Computed values

| formula | symmetry | method | result |
|---|---|---|---|
| Ca₆AgAuIn₄ | I4/mmm | PBEsol | unit cell volume (24 atoms) 623.4 Å³ |
| CaZnP | C2/m | BLYP+D3(BJ) | volume of the conventional unit cell (Z = 4) 243.9 Å³ |
| NaScP₂S₆ | P-31c | HSE06 | conventional cell volume (Z = 2) 507.6 Å³; volume per atom 25.38 Å³ |
| ScIrS3 | R-3 | r2SCAN+rVV10 | volume of the unit cell (hexagonal axes, Z = 12) 1166 Å³ |
| Cs₂BiHgBr₆ | Fm-3m | r2SCAN+rVV10 | unit cell volume 1509 Å³; number of formula units Z 4 |
| C₅H₅FAtN | P2₁/m | r2SCAN+D4 | unit cell volume 371.8 Å³; number of formula units Z 2 |
| NbTaC₂ | P4/mmm | PBE | volume of the unit cell 44.91 Å³; number of formula units Z 1 |
| InMo₃N₅ | P-1 | r2SCAN | unit cell volume 442.4 Å³; number of formula units Z 4 |